Simulation summary

| Compound | Symmetry | System | Method | Spatial walk-off in the optimum phase-matching direction for SHG of 1550 nm light [°] | Birefringence (λ = 1550 nm) | Shortest phase-matched second-harmonic wavelength [nm] |
|---|---|---|---|---|---|---|
| TlNbTeO5 | Cc | wavelength: 1550 | crystal optics for second-harmonic generation (r2SCAN+rVV10's bands, shifted to HSE06's gap) | 3.1 | 0.139 | 387 |